First-principles data

We ran PBEsol, harmonic on delafossite RhCuO<sub>2</sub> (element: Cu) and found that its single-axis r.m.s. vibration amplitude of copper at 298 K calculated with the PBEsol functional is 0.112 Å.